Reported measurements

[measured] ZrO2 (fluorite, Fm-3m, Z = 4): unit cell volume = 131.1 Å³, or 10.92 Å³ per atom
[measured] BN (zincblende, F-43m, 8 atoms per cell, 300 K): unit cell volume = 47.05 Å³, or 5.88 Å³ per atom